tetragonal Al4CuTi5 (space group P4/mmm, No. 123) / HSE06 / density of states N(E) averaged over approximately EF ± 0.2 eV 0.464 states/eV per atom
cubic Ni5V (space group F-43m, No. 216) / r2SCAN+rVV10 / density of states N(E) averaged over approximately EF ± 0.2 eV 0.756 states/eV per atom
tetragonal CaNNiP (100) surface (space group P4/nmm, No. 129), film thickness 7.2 Å / PBEsol / density of states N(E) averaged over approximately EF ± 0.2 eV 0.435 states/eV per atom
Ag7In (space group Fm-3m) / MS1 / density of states N(E) averaged over approximately EF ± 0.2 eV 0.200 states/eV per atom
cubic titanium (Ti) (space group Pm-3n, No. 223) / mTASK / density of states N(E) averaged over approximately EF ± 0.2 eV 0.918 states/eV per atom / near-EF spin polarization -53.58 % / maximum spin magnetic moment on a single atom 0.964 μ_B
cubic palladium monotelluride (PdTe) (space group Fm-3m, No. 225), +0.5% (001) biaxial strain / optB88-vdW / density of states N(E) averaged over approximately EF ± 0.2 eV 0.662 states/eV per atom / mean Fermi velocity ⟨vF⟩ 9.054 10⁵ m/s / elastic strain energy 0.746 meV per atom / avg. in-plane stress (+ = tension) 1.004 GPa
cubic Cu7Rh (space group Fm-3m, No. 225), +2% biaxial (001) strain at constant perpendicular cell length / LDA / density of states N(E) averaged over approximately EF ± 0.2 eV 0.458 states/eV per atom / elastic strain energy 11.18 meV per atom / avg. in-plane stress (+ = tension) 7.582 GPa
tetragonal CuMo7 (space group I4/mmm, No. 139) / r2SCAN / density of states N(E) averaged over approximately EF ± 0.2 eV 0.869 states/eV per atom
tetragonal Bi2Cd2CsRb (space group P4mm, No. 99) / HSE06 / density of states N(E) averaged over approximately EF ± 0.2 eV 0.054 states/eV per atom
cubic LiMgNiPb (space group F-43m, No. 216) / LDA / density of states N(E) averaged over approximately EF ± 0.2 eV 0.350 states/eV per atom / mean Fermi velocity ⟨vF⟩ 7.408 10⁵ m/s
rhombohedral Hf2N3Zr2 (space group R3m, No. 160) / PBEsol / density of states N(E) averaged over approximately EF ± 0.2 eV 0.637 states/eV per atom
cubic ordered Zr0.5Hf0.5V2 (space group F-43m, No. 216), fixed ZrV4W cell / GAM / density of states N(E) averaged over approximately EF ± 0.2 eV 2.250 states/eV per atom
tetragonal In2LaPdPt (space group P4/nmm, No. 129) / r2SCAN (remark: doubtful: it relaxed to a cell whose proportions differ from the given one's by over 8%) / density of states N(E) averaged over approximately EF ± 0.2 eV 0.699 states/eV per atom
1T-vanadium ditelluride, +3% (0001) biaxial strain / r2SCAN+rVV10 / density of states N(E) averaged over approximately EF ± 0.2 eV 0.869 states/eV per atom / mean Fermi velocity ⟨vF⟩ 2.379 10⁵ m/s / near-EF spin polarization 73.57 % / maximum spin magnetic moment on a single atom 1.686 μ_B / elastic strain energy 10.81 meV per atom / avg. in-plane stress (+ = tension) 2.094 GPa
orthorhombic B2C2Ca (space group Pnnm, No. 58) / LDA / density of states N(E) averaged over approximately EF ± 0.2 eV 0.097 states/eV per atom / GH 111.6 GPa / isotropic Young's modulus in the Voigt–Reuss–Hill (VRH) scheme 262.3 GPa / Poisson's ratio (Voigt–Reuss–Hill average) 0.175 / longitudinal acoustic velocity (polycrystalline average) 10.24 km/s / speed of sound (shear waves, polycrystal) 6.430 km/s
orthorhombic Al2Cu (space group Pmmm, No. 47) / optB86b-vdW / density of states N(E) averaged over approximately EF ± 0.2 eV 0.295 states/eV per atom
tetragonal Pd2PtTi (space group P4/mmm, No. 123), fixed HfPtPd2 cell / HSE06 (remark: doubtful: the average over energy may be far from the value at the Fermi level itself, and can even change the other way) / density of states N(E) averaged over approximately EF ± 0.2 eV 0.184 states/eV per atom / mean Fermi velocity ⟨vF⟩ 4.987 10⁵ m/s
Sn6SiGe3 (space group Imm2) / PBEsol / density of states N(E) averaged over approximately EF ± 0.2 eV 0.112 states/eV per atom
ZrNiCuAl (space group F-43m) / r2SCAN / density of states N(E) averaged over approximately EF ± 0.2 eV 0.415 states/eV per atom / mean Fermi velocity ⟨vF⟩ 3.906 10⁵ m/s / GH 52.84 GPa / isotropic Young's modulus in the Voigt–Reuss–Hill (VRH) scheme 142.2 GPa / C11 209.3 GPa / C12 124.8 GPa
tetragonal NiSn3Sr (space group I4mm, No. 107) / r2SCAN / density of states N(E) averaged over approximately EF ± 0.2 eV 0.325 states/eV per atom / directionally averaged bare plasma frequency 4.288 eV / ħω_p,ab 4.508 eV / intraband plasma frequency ωp (E ∥ c) 3.809 eV / direction-averaged ρλ 19.63 10⁻¹⁶ Ω m² / in-plane ρλ product 18.20 10⁻¹⁶ Ω m²
tetragonal ordered SrMg0.5Zn0.5 (space group P4/mmm, No. 123), [100], [001] shear strain component = +1.12% / PBEsol / density of states N(E) averaged over approximately EF ± 0.2 eV 0.751 states/eV per atom / mean Fermi velocity ⟨vF⟩ 4.287 10⁵ m/s / elastic strain energy 0.304 meV per atom / shear stress 0.268 GPa
tetragonal C2Fe2La (space group I4/mmm, No. 139) / HISS / density of states N(E) averaged over approximately EF ± 0.2 eV 0.291 states/eV per atom
NiAu2CuIn2 (space group P3m1) / PBEsol / density of states N(E) averaged over approximately EF ± 0.2 eV 0.312 states/eV per atom
Mn3N (space group P-6m2) / v2-sregTM / density of states N(E) averaged over approximately EF ± 0.2 eV 0.682 states/eV per atom / mean Fermi velocity ⟨vF⟩ 3.322 10⁵ m/s
orthorhombic GaPd4 (space group Cmmm, No. 65), fixed Pd4Si cell / r2SCAN / density of states N(E) averaged over approximately EF ± 0.2 eV 0.471 states/eV per atom
orthorhombic Cd3La2Pt3 (space group Amm2, No. 38) / r2SCAN / density of states N(E) averaged over approximately EF ± 0.2 eV 0.552 states/eV per atom
tetragonal Mg5ScTi4 (space group P4/mmm, No. 123) / PBEsol (remark: doubtful) / density of states N(E) averaged over approximately EF ± 0.2 eV 1.111 states/eV per atom / maximum spin magnetic moment on a single atom 0.615 μ_B
tetragonal CSc2TiZn (space group P4/mmm, No. 123) / r2SCAN / density of states N(E) averaged over approximately EF ± 0.2 eV 0.671 states/eV per atom
hexagonal GeRuV (space group P-6m2, No. 187) / PBEsol / density of states N(E) averaged over approximately EF ± 0.2 eV 0.737 states/eV per atom / mean Fermi velocity ⟨vF⟩ 4.012 10⁵ m/s / GH 70.31 GPa / isotropic Young's modulus in the Voigt–Reuss–Hill (VRH) scheme 190.8 GPa / C11 392.5 GPa / C12 267.1 GPa
hexagonal Ga2PtRhTi2 (space group P-6m2, No. 187), +2.4% biaxial (0001) strain at constant perpendicular cell length / LAK / density of states N(E) averaged over approximately EF ± 0.2 eV 0.551 states/eV per atom
tetragonal PtTi4Zn (space group P4/mmm, No. 123) / r2SCAN / density of states N(E) averaged over approximately EF ± 0.2 eV 0.630 states/eV per atom / directionally averaged bare plasma frequency 3.977 eV / ħω_p,ab 4.477 eV / intraband plasma frequency ωp (E ∥ c) 2.713 eV / direction-averaged ρλ 12.40 10⁻¹⁶ Ω m² / in-plane ρλ product 9.780 10⁻¹⁶ Ω m²
tetragonal AsGeRu2Sr (100) surface (space group I4mm, No. 107), film thickness 4.2 Å / r2SCAN / density of states N(E) averaged over approximately EF ± 0.2 eV 0.974 states/eV per atom